Simulation summary

1. La<sub>2</sub>YFeRu<sub>2</sub>Si<sub>6</sub> in C2: DFT (PBEsol) cell volume V (24 atoms) 430.6 Å³